PtMn3 (P63/mmc, no. 194) | PBEsol+DMFT | electronic specific heat coefficient C_el/T 7.092 mJ/(mol K²)
SnSiNi6Ge4 (P6/mmm, no. 191) | PBEsol+DMFT | electronic specific heat coefficient C_el/T 15.83 mJ/(mol K²)
HfVCN (I41md, no. 109) | PBEsol+DMFT | electronic specific heat coefficient C_el/T 7.764 mJ/(mol K²)
In2Pd4Zr3 (P-3m1, no. 164), pressurized to 9 GPa | PBEsol+DMFT | electronic specific heat coefficient C_el/T 12.060 mJ/(mol K²)
GaPd2La (R-3m, no. 166) | PBEsol+DMFT | electronic specific heat coefficient C_el/T 5.176 mJ/(mol K²)
TaCo2Al (Fm-3m) | PBEsol+DMFT | electronic specific heat coefficient C_el/T 19.424 mJ/(mol K²)
beta-Nb2C, uniaxially strained by -3% along [11-20] | PBEsol+DMFT | electronic specific heat coefficient C_el/T 2.919 mJ/(mol K²); vs observed: unstrained NbC0.5 (alloy, orthorhombic): Sommerfeld coefficient = 0.839 mJ/(mol K²)
TiTa2Sr3O9 (P-3m1, no. 164), uniaxially strained by -0.8% along [11-20] | PBEsol+DMFT | electronic specific heat coefficient C_el/T 12.14 mJ/(mol K²)
TcCaSr2O6 (I4/m, no. 87) | PBEsol+DMFT | electronic specific heat coefficient C_el/T 27.29 mJ/(mol K²)
Ga3Co4Ti (I4/mmm, no. 139), pressurized to 9 GPa | PBEsol+DMFT | electronic specific heat coefficient C_el/T 24.664 mJ/(mol K²)
perovskite AlTi3C | PBEsol+DMFT | electronic specific heat coefficient C_el/T 7.700 mJ/(mol K²)
Mg4NiGdGe2 (R-3m, no. 166) | PBEsol+DMFT | electronic specific heat coefficient C_el/T 6.760 mJ/(mol K²)
CuPt5Co4 (P4/mmm, no. 123) | PBEsol+DMFT | electronic specific heat coefficient C_el/T 169.5 mJ/(mol K²)
MoAs2 (Cmc21, no. 36), under biaxial strain of -1% in the (001) plane | PBEsol+DMFT | electronic specific heat coefficient C_el/T 1.596 mJ/(mol K²)
Co6PtIrSi4 (Pm, no. 6) | PBEsol+DMFT | electronic specific heat coefficient C_el/T 50.00 mJ/(mol K²)
TiCo5 (F-43m) | PBEsol+DMFT | electronic specific heat coefficient C_el/T 89.28 mJ/(mol K²)
NiPtCo6 (C2/m, no. 12), uniaxially strained by -2.4% along [100] | PBEsol+DMFT | electronic specific heat coefficient C_el/T 122.00 mJ/(mol K²)
AuRhTa2 (P4/mmm, no. 123) | PBEsol+DMFT | electronic specific heat coefficient C_el/T 6.132 mJ/(mol K²)
VS (P-6m2, no. 187) | PBEsol+DMFT | electronic specific heat coefficient C_el/T 5.546 mJ/(mol K²)
InRu2Y3 (P4/mmm, no. 123), uniaxially strained by +1% along [100] | PBEsol+DMFT | electronic specific heat coefficient C_el/T 7.944 mJ/(mol K²)
Ni4CaSb2 (I4/mcm, no. 140), (100) surface, 7.6-Å-thick slab | PBEsol+DMFT | electronic specific heat coefficient C_el/T 24.864 mJ/(mol K²)
ZnPtTi (P4mm, no. 99) | PBEsol+DMFT | electronic specific heat coefficient C_el/T 8.442 mJ/(mol K²)
Cu3Ca2O5 (Cmmm, no. 65) | PBEsol+DMFT | electronic specific heat coefficient C_el/T 10.81 mJ/(mol K²)
Ru5Co2 (R-3m) | PBEsol+DMFT | electronic specific heat coefficient C_el/T 43.449 mJ/(mol K²)
RhNdSi3 (I4mm, no. 107) | PBEsol+DMFT | electronic specific heat coefficient C_el/T 3.715 mJ/(mol K²)
Al3PdZr2 (R-3m, no. 166), uniaxially strained by -1.5% along [1-100] | PBEsol+DMFT | electronic specific heat coefficient C_el/T 15.750 mJ/(mol K²)
NiNbSi2 (P4/nmm, no. 129) | PBEsol+DMFT | electronic specific heat coefficient C_el/T 11.852 mJ/(mol K²)
ZnWV (P3m1, no. 156) | PBEsol+DMFT | electronic specific heat coefficient C_el/T 6.816 mJ/(mol K²)
Au4Ti (I4/m, no. 87) | PBEsol+DMFT | electronic specific heat coefficient C_el/T 8.650 mJ/(mol K²)
CaMoO3 (I4/mcm), on the lattice of SrMoO3 | PBEsol+DMFT | electronic specific heat coefficient C_el/T 10.020 mJ/(mol K²)
Co5Ga4Al (P4/mmm) | PBEsol+DMFT | electronic specific heat coefficient C_el/T 14.53 mJ/(mol K²)
TiWSiC3 (P3m1, no. 156) | PBEsol+DMFT | electronic specific heat coefficient C_el/T 7.146 mJ/(mol K²)